CoPtGe [P21/m]
functional: r²SCAN
volume dependence of the magnetic moment, ∂ln m/∂ln V: 1.09
modulus of hydrostatic compression: 175 GPa

ScCu2Sn2 intermetallic [I4/mmm, no. 139]
functional: r²SCAN
Cu quadrupolar coupling constant CQ (absolute value): 1.28 MHz
highest Cu NQR frequency: 0.642 MHz
principal component of the electric field gradient at the tin site: 7.25 ×10²¹ V/m²
Sn-site field-gradient asymmetry parameter: 0.00

BaB2S4 [P2_1/c, no. 14], T = 600 K
functional: r²SCAN
phonon thermal conductivity in the a direction inside one 100 nm grain: 0.75 W m-1 K-1
b-axis κph within one 100 nm crystallite: 1.3 W m-1 K-1
intragrain lattice thermal conductivity along c for a grain size of 100 nm: 1.4 W m-1 K-1

MgGa2S4 [I-42m]
functional: r²SCAN
convex hull distance ΔE_hull: 23 meV per atom
atomisation energy per atom: 3.80 eV per atom
D_calc: 3.15 g/cm³

MnFe4Pt3Pd4 [Pmmm]
functional: v2-sregTM
remark: not the ground state
average DOS within approximately ±0.4 eV of the Fermi level: 0.791 states/eV per atom
near-EF spin polarization: -48.05 %
largest atomic spin magnetic moment: 3.710 μ_B

SrPtAu [Imma]
functional: r²SCAN
real part of the relative permittivity at 633 nm: -8.4
imaginary part of the dielectric function at 633 nm: 19

rubidium uranium plutonium sulfide (Rb3UPu2S6) [C2/m, no. 12]
functional: r2SCAN+rVV10
net spin moment: 1.08 μ_B/atom

ordered Sn0.5Ge0.5O2 [Cmmm, no. 65], (001)-plane biaxial strain: +1.5%
functional: evGW@r2SCAN
calculated band gap: 3.50 eV

Mn3Co [P-1]
functional: r²SCAN
rigidity modulus: 63.3 GPa
E: 158 GPa
Poisson's ratio ν: 0.25
D_calc: 7.17 g/cm³
modulus of hydrostatic compression: 105 GPa
universal anisotropy index (5G_V/GR + KV/KR − 6): 3.7

vacancy-ordered double perovskite K2TiCl6 [Fm-3m]
functional: r2SCAN+U+rVV10
calculated band gap: 2.49 eV

P-3m1 La2O3 (01-11)/P-3m1 Ge2Sb2Te5 (0001) junction
functional: r2SCAN+rVV10 with HSE06 band edges
valence band offset of La2O3 with respect to Ge2Sb2Te5: -1.58 eV
conduction band offset of La2O3 with respect to Ge2Sb2Te5: 3.36 eV

monoclinic BiCrO3
functional: r2SCAN+U
D_calc: 8.61 g/cm³
decomposition energy ΔEd (compound minus competing phases): 20 meV per atom
measured: density 8.715 g/cm³ (perovskite, from unit-cell volume)